Computed values

Sr4Al6O13 (space group #217) by r2SCAN -> conventional cell volume (Z = 2) 744.7 Å³
Li5OBr3 (space group #71) by PBE0 -> unit cell volume (18 atoms) 296.6 Å³
PrRhNiGeSb (space group #129) by PBEsol -> unit cell volume 180.8 Å³, number of formula units Z 2
ZrFeP (space group #62) by PBE -> cell volume 167.8 Å³, number of formula units Z 4